Calculated properties

- BaHf(PO4)2 (P-3, no. 147), T/K = 300: r2SCAN phonon thermal diffusivity 0.69 mm²/s, constant-volume heat capacity 1.94 MJ/(m³ K)